At the r²SCAN level, Y3PdCu2 (space group Cmmm) shows a resistivity times mean free path along worst axis of 15.8 ×10⁻¹⁶ Ω m².
According to r²SCAN, Ga₄LaSr₂ (space group Immm) has a resistivity times mean free path along worst axis of 113 ×10⁻¹⁶ Ω m².